Nb3W4Cr [P4/mmm] by DFT (r2SCAN) => number of 4d electrons per niobium atom in filled states 4.3, occupied Nb 4d band center relative to the Fermi level -2.29 eV, number of 5d electrons per tungsten atom in filled states 4.9, occupied W 5d band center relative to the Fermi level -2.27 eV, number of 3d electrons per chromium atom in filled states 5.1, occupied Cr 3d band center relative to the Fermi level -1.95 eV
Y$_3$PdHg$_2$ [P-3m1] by HSE12s => mean atomic volume 24.3 Å^3/atom
Pt$_2$RhGe [Fmmm] by DFT (r2SCAN) => mean atomic volume 14.8 Å^3/atom
CuCo$_2$F$_9$ [C2] by r²SCAN+U => electron band mass 1.90 m₀
SrLaPd$_4$In$_2$ [P-6m2] by DFT (r2SCAN) => absolute value of eQV_zz/h at the lanthanum nucleus 37.1 MHz, highest pure quadrupole resonance frequency of lanthanum 7.94 MHz, principal component of the electric field gradient at the indium site 19.5 ×10²¹ V/m², EFG asymmetry parameter η at the In site 0.00, absolute value of eQV_zz/h at the indium nucleus 364 MHz, highest pure quadrupole resonance frequency of indium 60.6 MHz
KSrGeNbO$_6$ [P4/nmm] by DFT (r2SCAN) => K$_0$ 193 GPa
HfNb$_2$NiSi$_4$ [Pm] by LAK => density of states N(E) averaged over approximately E$_F$ ± 0.2 eV 0.335 states/eV per atom
NaLiCO$_3$ [P-6] by DFT (r2SCAN) (remark: has imaginary modes) => min. phonon freq. (imag. as negative) -43 cm⁻¹, maximum phonon frequency 1592 cm⁻¹, maximum ω$_{LO}$(Γ) 1592 cm⁻¹
Ir4RhAl5 [P4/mmm], (110) surface, 8.5 Å film by hybrid DFT (HSE06) (remark: doubtful: it includes the strain energy of another functional's geometry) => surface energy γ 2.18 J m-2
LaGaSe$_2$ [Pm] by DFT (PBEsol) => ΔE$_f$ -1.42 eV atom⁻¹
CaC$_2$S$_2$O$_6$F$_6$ [R-3] by r²SCAN+rVV10 => number of 2p electrons per carbon atom in filled states 1.6, C 2p-band center vs. VBM (occupied states) -7.58 eV, number of 3p electrons per sulfur atom in filled states 1.6, S 3p-band center vs. VBM (occupied states) -6.33 eV, number of 2p electrons per oxygen atom in filled states 4.9, O 2p-band center vs. VBM (occupied states) -2.45 eV
ZrSe$_5$ [Cmcm] by r²SCAN+rVV10 => shear modulus G 14.0 GPa, Young modulus 36.3 GPa, Poisson's ratio 0.30, density ρ 5.11 g/cm³, B 25.0 GPa, universal anisotropy index (5G_V/G$_R$ + K$_V$/K$_R$ − 6) 13
LiCrUSe$_4$ [Imma] by DFT (r2SCAN) => total magnetic moment per atom 0.71 μB per atom
GdRu$_2$Ge$_2$ [I4/mmm], (001) face, Ge termination above 2 Ru and, on the other side, Gd termination above Ge by DFT (r2SCAN) => mean E$_{surf}$ 1.34 J m-2, mean surface stress (f$_{xx}$ + f$_{yy}$)/2 (tension positive) 0.4 N/m
BaAu3Ni2 [P6/mmm] by DFT (r2SCAN) (remark: without LO-TO splitting) => highest phonon wavenumber at q = 0 (without LO–TO splitting) 227 cm⁻¹
Li$_3$TeI [P2$_1$/m] by r²SCAN+rVV10 => electron DOS mass m$_{de}$ 0.62 m₀, effective DOS N$_c$ (T = 300 K) 1.2e+19 cm⁻³, energy offset of the second conduction band from the first 0.00 eV, effective mass of holes 0.96 m₀, valence-band density-of-states effective mass 2.1 m₀, effective density of states in the valence band at room temperature 7.7e+19 cm⁻³
MgNi2O4 [Pnma] by hybrid DFT (HSE06) => magnitude of the largest Ni magnetic moment within atomic spheres 1.23 μB, magnitude of the largest O magnetic moment within atomic spheres 0.16 μB
SrCaIr$_4$Ge$_4$ [Cmmm] by MACE-MPA-0 (machine-learned potential) => ΔE$_f$ -0.65 eV atom⁻¹
Cr2TiO4 [I41/amd], at 600 K by r²SCAN+U => median group velocity v$_g$ of the heat carriers in the direction of maximum thermal conductivity 2.7 km/s, κ-weighted median phonon lifetime for transport along the most conductive direction 1.8 ps
AgGeCl$_3$ [R3c] by r²SCAN with spin–orbit coupling => band gap E$_g$ including spin-orbit coupling (r2SCAN) 3.38 eV
Zn$_4$GaAl [Pmmm] by DFT (r2SCAN) => mean atomic volume 15.2 Å^3/atom
Zn$_5$O$_4$ [R-3m] by DFT (r2SCAN) => mean atomic volume 10.8 Å^3/atom
SrHOF [P63mc] by DFT (PBEsol) (remark: doubtful: two programs disagree under PBEsol) => harmonic average of the effective mass of holes over crystal directions 6.778 m₀
BaY$_2$Si$_3$O$_{10}$ [P2$_1$/m] by hybrid DFT (HSE06) => calculated bandgap 6.67 eV
AsO$_2$ [Pnma], negative charge carriers (e⁻) by r²SCAN with spin–orbit coupling => S (900 K, doping 1e+18 cm⁻³) -719 μV K⁻¹, S (900 K, doping 1e+19 cm⁻³) -520 μV K⁻¹, S (900 K, doping 1e+20 cm⁻³) -324 μV K⁻¹, S (900 K, doping 1e+21 cm⁻³) -139 μV K⁻¹
Ir$_2$Ni$_4$In$_2$BC [I4/mmm] by DFT (LDA) => mean atomic volume 12.1 Å^3/atom
Li$_3$NdEr$_2$Se$_6$ [C2/m] by DFT (r2SCAN) => valence-band separation E$_{v1}$ − E$_{v2}$ 0.05 eV
TcAl$_2$ [I4/mmm], (001) face by DFT (r2SCAN) => surface energy γ 1.18 J m-2
a-Te$_{30}$Ge$_{27}$Se$_{25}$Ag$_{18}$ by r²SCAN with HSE06's shift (remark: a learned potential made the glass; this method failed a lab check: Tauc gap, between like materials) => calculated Tauc optical gap 0.402 eV
Ag$_7$NbS$_6$ [Pc] by DFT (r2SCAN) => principal component of the electric field gradient at the niobium site 1.93 ×10²¹ V/m², EFG asymmetry parameter η at the Nb site 0.76, absolute value of eQV_zz/h at the niobium nucleus 14.9 MHz, highest pure quadrupole resonance frequency of niobium 2.37 MHz
PdAl2 [Pnma] by DFT (r2SCAN) => shear modulus G 52.7 GPa, Young modulus 139 GPa, Poisson's ratio 0.32, density ρ 5.94 g/cm³, B 115 GPa, universal anisotropy index (5G_V/G$_R$ + K$_V$/K$_R$ − 6) 1.1
HfMo2 [P63/mmc] by DFT (r2SCAN) => shear modulus G 68 GPa, Young modulus 184 GPa